Calculated properties

CoPS in #29
functional: r²SCAN shifted to the HSE06 gap
refractive index at 589 nm (along a): 4.40
refractive index at 589 nm (along b): 4.42
refractive index at 589 nm (along c): 4.40

(012)-oriented Ti<sub>3</sub>Nb<sub>2</sub>Mo surface in #11
functional: r2SCAN meta-GGA
work function: 4.2 eV

AuCu3-type YbIn<sub>3</sub>
functional: r2SCAN meta-GGA
states at Fermi level with spin-orbit coupling: 0.54 per eV per atom

Cu<sub>2</sub>ZrTeSe<sub>2</sub> in #12
functional: r2SCAN meta-GGA
mean Bader charge (Cu): 0.23 e
mean Bader charge (Zr): 1.88 e
mean Bader charge (Te): -0.46 e
mean Bader charge (Se): -0.94 e